compound, symmetry, functional, result
Ta3MnS6, "P6_322, #182", r2SCAN, magnitude of the Mn spin magnetic moment with spin-orbit coupling 4.15 μ_B; net spin magnetisation including spin-orbit coupling 4.39 μB per formula unit
Bi2YbO4I, "P4/mmm, #123", r2SCAN, magnitude of the Yb spin magnetic moment with spin-orbit coupling 0.83 μ_B
C12H16I3KMnO15, P1, r2SCAN+U+rVV10, magnitude of the Mn spin magnetic moment with spin-orbit coupling 4.28 μ_B; net spin magnetisation including spin-orbit coupling 5.00 μB per formula unit
Fe3Co2Pt4, C2/m, r2SCAN, magnitude of the Co spin magnetic moment with spin-orbit coupling 2.05 μ_B; magnitude of the Pt spin magnetic moment with spin-orbit coupling 0.36 μ_B; net spin magnetisation including spin-orbit coupling 14.55 μB per formula unit
Ra2SrReO6, R-3, r2SCAN, magnitude of the Re spin magnetic moment with spin-orbit coupling 0.41 μ_B; net spin magnetisation including spin-orbit coupling 0.92 μB per formula unit
NaLiReBr6, P-31c, r2SCAN+rVV10, magnitude of the Re spin magnetic moment with spin-orbit coupling 1.91 μ_B
WLiCs2F6, "Pmmn, #59", r2SCAN+U, magnitude of the W spin magnetic moment with spin-orbit coupling 1.45 μ_B; net spin magnetisation including spin-orbit coupling 2.96 μB per formula unit
LaMnPt2, R-3m, r2SCAN, magnitude of the Mn spin magnetic moment with spin-orbit coupling 3.99 μ_B
SnMn5O12, "C2/m, #12", r2SCAN+U+rVV10, magnitude of the Mn spin magnetic moment with spin-orbit coupling 2.74 μ_B; net spin magnetisation including spin-orbit coupling 15.00 μB per formula unit
TaMnGaC, P-3m1, r2SCAN, magnitude of the Mn spin magnetic moment with spin-orbit coupling 2.41 μ_B; net spin magnetisation including spin-orbit coupling 2.37 μB per formula unit
NpZnRbS3, "Cmcm, #63", r2SCAN+rVV10, magnitude of the Np spin magnetic moment with spin-orbit coupling 3.49 μ_B
BaPuCl6, R-3, r2SCAN+U, magnitude of the Pu spin magnetic moment with spin-orbit coupling 3.68 μ_B; net spin magnetisation including spin-orbit coupling 3.84 μB per formula unit